Calculated properties

Crystal  Space group  Theory  Remark  E$_{f}$ [eV/atom]  measured
GdAlO$_{3}$ perovskite  Pnma  revPBE+D3  -  -3.30  formation enthalpy = -1785 kJ/mol (perovskite, 298 K)
TiAuTl  F-43m  r2SCAN  -  -0.10  -
Fe$_{6}$AlSi  R-3m  r2SCAN  -  -0.18  -
SrMnNpO$_{5}$  P-1  r2SCAN+U  -  -2.89  -
tetragonal SrSnO$_{3}$  I4/mcm  GAM  -  -1.98  -
Ca$_{4}$N$_{2}$HBr  R-3m  RPA@r2SCAN  -  -1.22  -
MnNi3Te2Se2  Cmm2  optB86b-vdW  doubtful: it includes the strain energy of another functional's geometry  -0.23  -
ZrSiO4  I41/amd  HSE06  -  -3.29  formation enthalpy = -2033.4 kJ/mol, or -3.5125 eV/atom (zircon)
SrGaTaO$_{5}$  C2/c  SCAN+rVV10  doubtful: it includes the strain energy of another functional's geometry  -2.99  -
TiPt$_{2}$SSe$_{5}$  Cm  rev-vdW-DF2  -  -0.64  -
Mn2Ni3IrGa2  P-4m2  r2SCAN  -  -0.42  -
Fe$_{2}$CrGe  F-43m  r2SCAN  -  0.02  -
CdAg2ZrS4  I-4  WC  doubtful: it includes the strain energy of another functional's geometry  -0.73  -
SbTeBr  P3m1  r2SCAN+rVV10  -  -0.39  -
Al2AmSi2O8  P-3c1  r2SCAN  -  -3.16  -
In$_{2}$Se$_{3}$  R-3c  r2SCAN+rVV10  -  -0.65  In2Se3 (phase not stated): formation enthalpy = -326.4 kJ/mol, or -0.6766 eV/atom (298.15 K)
YTi2O5  Pmn21  r2SCAN+U  -  -3.44  -
CrP  P6$_{3}$/mmc  r2SCAN  -  -0.56  CrP (Pnma): formation enthalpy = -106.7 kJ/mol, or -0.5529 eV/atom (298 K)
GeSi$_{17}$C$_{18}$  Pm  HSE06+D3  -  -0.31  -
Sc$_{2}$Ru$_{5}$GaB$_{2}$  P4/mbm  r2SCAN  -  -0.61  -
Sn$_{2}$BiSbTe$_{5}$  R3m  rVV10  -  -0.21  -
TiGe$_{3}$C$_{4}$  P3m1  PET-OMAD-S (machine-learned potential)  -  0.29  -
Ca$_{3}$Ge$_{4}$S$_{7}$  R3  r2SCAN+rVV10  -  -1.14  -
Li$_{2}$SrPH  Cmcm  SevenNet-0 (machine-learned potential)  -  -0.74  -